Calculated properties

formula  symmetry  theory  result
rutile (TiO$_2$)  -  DFT (PBE)  cell volume 64.07 Å³; number of formula units Z 2
CsSiS$_3$  P-1  DFT (r2SCAN)  cell volume (10 atoms) 283.5 Å³; volume per atom 28.35 Å³
MnPd6Al5  Cmmm  DFT (r2SCAN)  cell volume 344.2 Å³; number of atoms in the cell 24
MgAl$_2$GeO$_6$  R3  r²SCAN+U  cell volume (hexagonal axes, Z = 3) 270.9 Å³; volume per atom 9.030 Å³
C$_7$H$_{10}$O$_5$  P1  BEEF-vdW  cell volume (Z = 1) 200.3 Å³
huntite-type TbGa$_3$(BO$_3$)$_4$  -  DFT (r2SCAN)  cell volume (hexagonal axes, 60 atoms) 576.0 Å³
Ge$_5$SiN$_8$  I-4  DFT (PBEsol)  cell volume 308.2 Å³; number of atoms in the cell 28; volume per atom 11.01 Å³
Ga3P2As  Imm2  DFT (PBEsol)  cell volume (Z = 2) 250.8 Å³; volume per atom 20.90 Å³
CdZnTe$_2$  R3m  DFT (PBEsol)  cell volume (hexagonal axes) 372.1 Å³; number of formula units Z 3; volume per atom 31.01 Å³
ZrMo$_2$N$_3$  P4/nmm  DFT (r2SCAN)  cell volume (Z = 2) 128.1 Å³; volume per atom 10.68 Å³
LuAu$_3$O$_6$  C2/m  DFT (r2SCAN)  cell volume 278.0 Å³; number of atoms in the cell 20
CoNiAl$_2$  P4/mmm  EAM (force field)  cell volume 46.32 Å³; number of atoms in the cell 4